Task: estimate the r²SCAN+rVV10 result for Pd5P8S2 (P21/c).
Answer: conventional cell volume 518.4 Å³ and number of formula units Z 2

Task: estimate the r²SCAN+rVV10 result for Tl2Ba2O3 (R-3m).
Answer: conventional cell volume (hexagonal axes, Z = 3) 459.9 Å³

Task: estimate the rev-vdW-DF2 result for MgZnSc4Se8 (F-43m).
Answer: conventional cell volume 1377 Å³ and number of atoms in the cell 56

Task: estimate the DFT-r2SCAN result for Li2Sc2Se3Te (C2).
Answer: conventional cell volume (16 atoms) 451.0 Å³

Q: What does SG4 give for AgCd2GaO4 (Pmn21)?
A: The conventional cell volume is 237.5 Å³, the number of atoms in the cell is 16 and the volume per atom is 14.84 Å³.

Q: What does DFT-HSE06 give for Ti3WRu3Co (P4mm)?
A: The conventional cell volume (8 atoms) is 113.1 Å³.

Task: estimate the DFT-r2SCAN result for Sr2TiSnO6 (I4/m).
Answer: conventional cell volume 251.5 Å³, number of formula units Z 2 and volume per atom 12.58 Å³

Task: estimate the r²SCANh result for NbBe8Sn7As16 (I-4).
Answer: conventional cell volume (64 atoms) 1407 Å³